Computed values

At the r2SCAN+U level, a random substitutional alloy of Cu0.75Ni0.25Nb2O6 in #60 shows a mean nearest neighbour distances (Ni–O) of 2.08 Å and a mean nearest neighbour distances (Cu–O) of 2.09 Å.